1. BaYCuTe3 (Cmcm): derived from AMSET without the carriers' screening of phonons (r2SCAN's bands fitted to HSE06's, with spin-orbit coupling), and from the phonons' Boltzmann equation (r2SCAN+rVV10) figure of merit zT at 900 K and optimal electron doping, with κ<sub>l</sub> scaled from its 300 K value 0.62